[r2SCAN] (114)-oriented Ge1 P4 Sn1 Zn2 surface (I-4): surface energy = 0.95 J/m2